Calculated properties

[G0W0 from HSE06 with spin-orbit coupling] As2 Hg1 Sn1 (space group I-42d, tetragonal): signed inversion gap at the G0W0 level (negative when bands are inverted) = -0.63 eV, G0W0 class margin = 0.10 eV, persistent inversion energy in the single-shot GW approximation = -0.10 eV
[r2SCAN] Be3 Br8 Hg1 (space group Cc, monoclinic): calculated smallest direct gap = 3.15 eV
[HSE06 + SOC] orthorhombic silicon diselenide (space group Ibam, orthorhombic), electrons in the conduction band: S (600 K, doping 1e+18 cm⁻³) = -545 uV/K, S (600 K, doping 1e+19 cm⁻³) = -348 uV/K, S (600 K, doping 1e+20 cm⁻³) = -165 uV/K, S (600 K, doping 1e+21 cm⁻³) = -59 uV/K
[r2SCAN+rVV10] B1 Br3 Cs1 (space group Pnnm, orthorhombic): zz component of the Cs electric-field-gradient tensor in its principal axis system = 1.91 ×10²¹ V/m², asymmetry parameter η of the Cs EFG tensor = 0.62, absolute value of eQV_zz/h at the cesium nucleus = 0.159 MHz, highest zero-field quadrupole resonance frequency of the Cs nuclei = 0.033 MHz, zz component of the B electric-field-gradient tensor in its principal axis system = -2.35 ×10²¹ V/m², asymmetry parameter η of the B EFG tensor = 0.01
[r2SCAN+D3(BJ)-ATM] Ag3 Al2 Ga1 Li3 Sc3 (space group Imm2, orthorhombic): volume = 16.5 Å3/atom
[r2SCAN] Cu1 Ni8 Pt6 (space group P-1, triclinic): calculated band gap with SOC = 0.00 eV
[r2SCAN+U] Sr2FeAlO6 (space group P4/mmm), at 600 K: frequency ω at which the normalized cumulative κL of 100 nm grains reaches 50% = 117 cm-1, frequency ω at which the normalized cumulative κL of 100 nm grains reaches 90% = 397 cm-1
[r2SCAN] defect chalcopyrite zinc gallium telluride: NLO coefficient d_powder = 84.1 pm/V, max. d_SHG (all polarizations parallel) = 115 pm/V, Miller's ratio = 0.160 pm/V
[r2SCAN+rVV10] C13H15BrF4N2 (space group Cc, monoclinic): conduction-band effective mass = 5.00 m_e
[r2SCAN] Ba2MgRh4Sn3 (space group P-4m2): average partial charge on barium by Bader partitioning = 1.25 e, average partial charge on magnesium by Bader partitioning = 1.49 e, average partial charge on rhodium by Bader partitioning = -1.09 e, average partial charge on tin by Bader partitioning = 0.12 e
[r2SCAN+U] Tl2Mn(SeO4)2·6H2O (space group P21/c): K0 = 25 GPa
[r2SCAN+U+rVV10] Cl6 Tl2 W1 (space group I4/mmm, tetragonal) (remark: has imaginary modes): largest imaginary phonon frequency = -28 cm-1, largest phonon frequency in the Brillouin zone = 357 cm-1
[SevenNet-0 (machine-learned potential)] As1 B5 N4 (space group Imm2, orthorhombic): G_Hill = 136.7 GPa, Young's modulus E in the Hill approximation = 350.9 GPa, Voigt-Reuss-Hill Poisson ratio ν_VRH = 0.284, empirical Vickers hardness estimate = 20.64 GPa
[PBEsol+D3(BJ)] As1 K1 Li1 Tl1 (space group R3m, rhombohedral): formation energy from the elements = -0.43 eV per atom
[r2SCAN] Pd9 Sn2 Y1 (space group P4/mmm, tetragonal): ρλ figure of merit along the worst transport axis = 46.3 ×10⁻¹⁶ Ω m²
[r2SCAN] Mg1 Mo1 Ni6 (space group P4/mmm, tetragonal): plasma frequency ωp = 2.08 eV, √⟨v_F²⟩ = 2.92 ×10⁵ m/s, λ × ρ0 = 40.2 ×10⁻¹⁶ Ω m², ωp,min = 1.98 eV, largest intraband plasma frequency = 2.12 eV, ρλ product along the best axis = 37.7 ×10⁻¹⁶ Ω m²
[r2SCAN] Cr2 Mo1 Si1 (space group P4_2/mmc, tetragonal) (remark: With all its spins parallel, the crystal lies 73 meV per spin above this order in r2SCAN, which is far less than in the model. So its spins don't follow the model, and none of these values can be relied on): paramagnetic Curie temperature θp = -2180 K
[PBEsol] Ga1 O2 Sb1 Se1 (space group P4mm, tetragonal), -1.5% biaxial strain in the (001) plane: volume = 16.0 Å3/atom
[r2SCAN] K3Mg4Ga4(NO)F24·H2O (space group P1, triclinic), (1 -1 0) face: E_surf = 0.57 J/m^2
[r2SCAN] Ag1 Cs1 F6 Ge1 (space group P312, trigonal): zz component of the Cs electric-field-gradient tensor in its principal axis system = -4.98 ×10²¹ V/m², asymmetry parameter η of the Cs EFG tensor = 0.00, absolute value of eQV_zz/h at the cesium nucleus = 0.413 MHz, highest zero-field quadrupole resonance frequency of the Cs nuclei = 0.088 MHz, zz component of the Ag electric-field-gradient tensor in its principal axis system = 6.55 ×10²¹ V/m², asymmetry parameter η of the Ag EFG tensor = 0.00
[HSE06] Al3 S1 Se2 (space group C2/m, monoclinic): formation energy from the elements = -0.89 eV per atom
[SCAN+rVV10] Ba2Y2LiAg3 (space group I4mm) (remark: doubtful: the cell isn't fully relaxed): volume = 28.1 Å3/atom
[r2SCAN] cubic sodium antimonate (space group Fd-3m, cubic): energy separation between the two highest valence bands = 0.00 eV
[HSE06] Pt2 Sn1 U1 (space group P6_3/mmc, hexagonal), +1.6% biaxial strain in the (0001) plane: net magnetic moment μ = 0.53 μB/atom
[r2SCAN+rVV10] Ba2 Cu3 S6 V1 (space group C2/c, monoclinic): ρ = 4.58 g/cm^3, formation energy with respect to competing phases = 8 meV/atom, cohesive energy Ec = 4.63 eV per atom
[LDA] Hf1 S8 V1 Zr2 (space group C222, orthorhombic): mean density of states in a window of roughly ±0.4 eV centred on EF = 0.398 states/eV per atom, spin polarization near the Fermi level = 57.99 %, maximum atom-resolved spin moment = 0.899 Bohr magnetons
[r2SCAN] BaPt2O4 (space group I41/a): unscreened Drude plasma frequency ħω_p = 1.87 eV, minimum unscreened plasma energy over polarizations = 1.75 eV, lowest plasmon frequency = 1.82 eV, extent of the optically clear region above the plasmon energy = 1.33 eV, αs (opaque sample) = 61 %, visible light transmission (VLT) through a 10 nm film = 93 %
[HSE06] Cd4 Hg1 Mg1 Se4 Te2 (space group Pmm2, orthorhombic), 1 + 1 superlattice: ρ = 5.616 g/cm^3, average nearest-neighbor distance = 2.684 angstrom, a-axis lattice constant = 4.437 angstrom, unit cell dimension b = 4.442 angstrom, cell parameter along the c axis = 18.69 angstrom, average distance from Hg to its 4 nearest neighbors = 2.750 angstrom
[r2SCAN with HSE06 band edges] alpha-quartz germania, S_O defect (remark: further charges may be stable): transition level (+4/+3) above Ev = 1.22 eV, transition level (+4/+3) below Ec = 4.24 eV, transition level (+3/+1) above Ev = 1.34 eV, transition level (+3/+1) below Ec = 4.13 eV, donor level (+1/0) above Ev = 1.70 eV, donor level (+1/0) below Ec = 3.77 eV
[r2SCAN+rVV10] Sb2Te3(0001) deposited on RbLaSe2(0001): work of separation = 0.27 J/m^2, shortest nearest-neighbour distance across the interface = 3.78 angstrom, interface dipole = 2.40 eV
[r2SCAN with HSE06's shift] amorphous As32Ge31Te37 (remark: a learned potential made the glass; this method failed a lab check: Tauc gap, between like materials): calculated optical band gap (Tauc) = 0.545 eV
[r2SCAN] Ba2 C1 Ge2 Ru2 (space group C2/m, monoclinic): G = 33.1 GPa, elastic modulus (E) = 83.9 GPa, transverse contraction ratio = 0.27, ρ = 6.53 g/cm^3, B = 58.2 GPa, universal anisotropy = 0.69